First-principles data

[r²SCAN+rVV10] melt-quenched amorphous (SnO2)0.81(In2O3)0.19 (remark: a learned potential made the glass): Born effective charge averaged over In atoms = 3.39 e, Born effective charge averaged over O atoms = -2.10 e, Born effective charge averaged over Sn atoms = 4.09 e
[r²SCAN+rVV10] K3NaAg2As2 [Pm]: average Bader volume per K atom = 22.1 Å³, average Bader volume per Na atom = 12.1 Å³, average Bader volume per Ag atom = 29.7 Å³, average Bader volume per As atom = 41.3 Å³